Computed values

CaAl2S4 (Fddd); r2SCAN; magnetic moment: 0.00 μB/formula unit
Al1 O2 Ru34 (P3m1); r2SCAN; net moment: 0.00 μB per formula unit